At the DFT-r2SCAN level, Sc8SnPb3N2 (Amm2, #38) shows a volume of the unit cell of 581.9 Å³ and a number of atoms in the cell of 28.
According to r²SCAN+rVV10, Th2Mg3Cd (P63/mmc) has a volume of the unit cell of 305.5 Å³, a number of formula units Z of 2 and a volume per atom of 25.46 Å³.
At the WC level, rutile ZnF2 shows a volume of the unit cell of 70.29 Å³ and a number of atoms in the cell of 6.
At the DFT-PBEsol level, ScRh2PtB (P4/mmm, #123) shows a volume of the unit cell (Z = 1) of 69.20 Å³ and a volume per atom of 13.84 Å³.
At the DFT-r2SCAN level, Be4TeO7 (P6_3mc, #186) shows a volume of the unit cell (Z = 2) of 217.9 Å³.
According to rev-vdW-DF2, TiSnPtSe6 (P312, #149) has a volume of the unit cell of 215.5 Å³ and a number of formula units Z of 1.
According to GFN1-xTB (tight binding), Ga5AlN6 (P3m1, #156) has a volume of the unit cell of 154.3 Å³ and a number of atoms in the cell of 12.
At the r²SCAN+D3(BJ)-ATM level, Ti3C2O (C2/m, #12) shows a volume of the unit cell of 238.5 Å³ and a number of atoms in the cell of 24.
At the DFT (LDA) level, PtCd (P4/mmm, #123) shows a volume of the unit cell of 32.21 Å³ and a number of atoms in the cell of 2.
At the DFT-r2SCAN level, CdHg2Te3 (Cmc2_1, #36) shows a volume of the unit cell of 850.7 Å³ and a number of formula units Z of 4.
At the DFT-PBEsol level, CaLaCuSSe2 (Cmcm, #63) shows a volume of the unit cell (Z = 4) of 551.2 Å³.
At the DFT-PBEsol level, SnSi3O8 (Immm) shows a volume of the unit cell of 214.6 Å³, a number of formula units Z of 2 and a volume per atom of 8.941 Å³.
At the rVV10 level, BaPbPCl (Pmm2, #25) shows a volume of the unit cell of 128.5 Å³ and a number of atoms in the cell of 4.
According to WC, MgZnSSe (P6_3mc, #186) has a volume of the unit cell of 180.0 Å³ and a number of formula units Z of 2.
According to r²SCAN+rVV10, Sr2Ga2Se (R-3m, #166) has a volume of the unit cell (hexagonal axes, Z = 6) of 819.3 Å³ and a volume per atom of 27.31 Å³.
At the DFT-PBE level, WSO6 (P4mm) shows a volume of the unit cell (8 atoms) of 101.4 Å³.